DFT results

According to DFT-r2SCAN, monoclinic dibarium titanate (Ba2TiO4) has a vibrational entropy (50 K) of 23.1 J/(mol K), a vibrational entropy (100 K) of 66.5 J/(mol K), a vibrational entropy (200 K) of 139.3 J/(mol K), a vibrational entropy (298 K) of 193.2 J/(mol K), a vibrational entropy (600 K) of 301.7 J/(mol K) and a vibrational entropy (1000 K) of 387.8 J/(mol K). As measured, it has a standard entropy of 196.6 J/(mol K) (monoclinic, 298 K).
According to r2SCAN+rVV10, AgGe<sub>2</sub>AsSe<sub>6</sub> in C2/c has a vibrational entropy (50 K) of 76 J/(mol K), a vibrational entropy (100 K) of 174 J/(mol K), a vibrational entropy (200 K) of 315 J/(mol K), a vibrational entropy (298 K) of 408 J/(mol K), a vibrational entropy (600 K) of 578 J/(mol K) and a vibrational entropy (1000 K) of 704 J/(mol K).
According to DFT-r2SCAN, Au7P10I in P-31m has a vibrational entropy (50 K) of 121 J/(mol K), a vibrational entropy (100 K) of 256 J/(mol K), a vibrational entropy (200 K) of 459 J/(mol K), a vibrational entropy (298 K) of 607 J/(mol K), a vibrational entropy (600 K) of 898 J/(mol K) and a vibrational entropy (1000 K) of 1123 J/(mol K).
At the DFT-r2SCAN level, Zr<sub>4</sub>NbC<sub>5</sub> in I4/mmm shows a vibrational entropy (50 K) of 6 J/(mol K), a vibrational entropy (100 K) of 34 J/(mol K), a vibrational entropy (200 K) of 107 J/(mol K), a vibrational entropy (298 K) of 174 J/(mol K), a vibrational entropy (600 K) of 322 J/(mol K) and a vibrational entropy (1000 K) of 444 J/(mol K).
According to DFT-r2SCAN, Ga<sub>2</sub>Ti<sub>2</sub>O<sub>7</sub> in P2<sub>1</sub>/c has a vibrational entropy (50 K) of 15 J/(mol K), a vibrational entropy (100 K) of 54 J/(mol K), a vibrational entropy (200 K) of 135 J/(mol K), a vibrational entropy (298 K) of 208 J/(mol K), a vibrational entropy (600 K) of 367 J/(mol K) and a vibrational entropy (1000 K) of 499 J/(mol K).
According to DFT-r2SCAN, GeIrSe in P2<sub>1</sub> has a vibrational entropy (50 K) of 6.0 J/(mol K), a vibrational entropy (100 K) of 25.8 J/(mol K), a vibrational entropy (200 K) of 63.6 J/(mol K), a vibrational entropy (298 K) of 90.6 J/(mol K), a vibrational entropy (600 K) of 140.7 J/(mol K) and a vibrational entropy (1000 K) of 178.5 J/(mol K).
According to DFT-r2SCAN, Cd4BeS5 in I-4 has a vibrational entropy (50 K) of 50 J/(mol K), a vibrational entropy (100 K) of 119 J/(mol K), a vibrational entropy (200 K) of 235 J/(mol K), a vibrational entropy (298 K) of 320 J/(mol K), a vibrational entropy (600 K) of 484 J/(mol K) and a vibrational entropy (1000 K) of 609 J/(mol K).
At the DFT-r2SCAN level, tetragonal dicopper sulfide (Cu2S) shows a vibrational entropy (50 K) of 12.6 J/(mol K), a vibrational entropy (100 K) of 37.8 J/(mol K), a vibrational entropy (200 K) of 77.4 J/(mol K), a vibrational entropy (298 K) of 104.1 J/(mol K), a vibrational entropy (600 K) of 154.5 J/(mol K) and a vibrational entropy (1000 K) of 192.6 J/(mol K). Measurements on Cu2S (chalcocite, P21/c) find a standard entropy of 120.9 J/(mol K) (298.15 K).
At the DFT-r2SCAN level, Zr<sub>6</sub>AlTe<sub>2</sub> in P-62m shows a vibrational entropy (50 K) of 33.3 J/(mol K), a vibrational entropy (100 K) of 111.6 J/(mol K), a vibrational entropy (200 K) of 234.9 J/(mol K), a vibrational entropy (298 K) of 317.7 J/(mol K), a vibrational entropy (600 K) of 469.8 J/(mol K) and a vibrational entropy (1000 K) of 583.2 J/(mol K).
According to r2SCAN+U, Sr<sub>3</sub>FeScO<sub>6</sub> in R-3c has a vibrational entropy (50 K) of 13 J/(mol K), a vibrational entropy (100 K) of 59 J/(mol K), a vibrational entropy (200 K) of 162 J/(mol K), a vibrational entropy (298 K) of 245 J/(mol K), a vibrational entropy (600 K) of 419 J/(mol K) and a vibrational entropy (1000 K) of 554 J/(mol K).
At the r2SCAN+rVV10 level, BaGaSb in P3m1 shows a vibrational entropy (50 K) of 22.8 J/(mol K), a vibrational entropy (100 K) of 57.9 J/(mol K), a vibrational entropy (200 K) of 104.1 J/(mol K), a vibrational entropy (298 K) of 132.9 J/(mol K), a vibrational entropy (600 K) of 184.5 J/(mol K) and a vibrational entropy (1000 K) of 222.6 J/(mol K).
According to DFT-r2SCAN, TbRhO3 in Pnma has a vibrational entropy (50 K) of 7.0 J/(mol K), a vibrational entropy (100 K) of 26.0 J/(mol K), a vibrational entropy (200 K) of 66.0 J/(mol K), a vibrational entropy (298 K) of 101.0 J/(mol K), a vibrational entropy (600 K) of 176.5 J/(mol K) and a vibrational entropy (1000 K) of 237.5 J/(mol K).
According to r2SCAN+rVV10, CsBiZnTe<sub>3</sub> in Cmcm has a vibrational entropy (50 K) of 66.6 J/(mol K), a vibrational entropy (100 K) of 144.6 J/(mol K), a vibrational entropy (200 K) of 240.6 J/(mol K), a vibrational entropy (298 K) of 298.8 J/(mol K), a vibrational entropy (600 K) of 402.0 J/(mol K) and a vibrational entropy (1000 K) of 478.2 J/(mol K).
At the DFT-r2SCAN level, post-perovskite sodium trifluorozincate (NaZnF3) shows a vibrational entropy (50 K) of 7.5 J/(mol K), a vibrational entropy (100 K) of 32.5 J/(mol K), a vibrational entropy (200 K) of 86.0 J/(mol K), a vibrational entropy (298 K) of 127.5 J/(mol K), a vibrational entropy (600 K) of 208.5 J/(mol K) and a vibrational entropy (1000 K) of 271.0 J/(mol K).
According to DFT-r2SCAN, NaGdMgWO6 in P21 has a vibrational entropy (50 K) of 12 J/(mol K), a vibrational entropy (100 K) of 49 J/(mol K), a vibrational entropy (200 K) of 130 J/(mol K), a vibrational entropy (298 K) of 199 J/(mol K), a vibrational entropy (600 K) of 349 J/(mol K) and a vibrational entropy (1000 K) of 471 J/(mol K).
According to DFT-r2SCAN, Li2Ba2US5 in C2/m has a vibrational entropy (50 K) of 38 J/(mol K), a vibrational entropy (100 K) of 109 J/(mol K), a vibrational entropy (200 K) of 230 J/(mol K), a vibrational entropy (298 K) of 317 J/(mol K), a vibrational entropy (600 K) of 483 J/(mol K) and a vibrational entropy (1000 K) of 609 J/(mol K).